Within HSE06 + SOC, chalcopyrite As2GeMg is found to have a Seebeck tensor component Saa at 900 K without doping of -429 μV/K and a thermopower S (undoped, c direction, 900 K) of -360 μV/K. Within r2SCAN+rVV10, Cl8Pa2Tl in P-1 is found to have an atomic volume of 26.1 Å^3/atom. Within DFT (r2SCAN), AlAu3Pd3 in Cmmm is found to have an Al-site Vzz of -1.11 ×10²¹ V/m², an Al quadrupolar asymmetry parameter ηQ of 0.05, an Al quadrupolar coupling constant CQ (absolute value) of 3.95 MHz and a highest ν_NQR(Al) of 1.18 MHz. Within DFT (r2SCAN), GaO9P3 in Cc is found to have a mean atoms-in-molecules (AIM) basin volume for Ga of 6.6 Å³, a mean atoms-in-molecules (AIM) basin volume for P of 2.8 Å³ and a mean atoms-in-molecules (AIM) basin volume for O of 15.5 Å³. NaIrF6 in C2/m was studied in hybrid DFT (HSE06), where its computed band gap equals 1.99 eV. Within DFT (r2SCAN), Ba4PPd in P2/m is found to have a mean density of states in a window of roughly ±0.4 eV centred on EF of 0.681 states/eV per atom. Within DFT (r2SCAN), La2Ir2O7 in Fd-3m is found to have a DOS at EF with SOC of 0.41 per eV per atom and an E_coh (SOC) of 5.90 eV per atom. Within r2SCAN+rVV10, the BiGeTe3(10-12) surface in P-31m (terminated by Te over BiGe, Te, Te and Te) is found to have a direction-averaged surface stress (tensile positive) of 0.3 N/m.